First-principles data

Ti5Si4 (space group P4_12_12), Hf_Ti (14-fold site), 1 out of 20 by r²SCAN → energy of substitution 0.5 eV
CuAu-ordered InGaP2 (space group P-4m2) by r²SCAN → ab-plane hole mass 0.36 mₑ, m*h,∥c 0.48 mₑ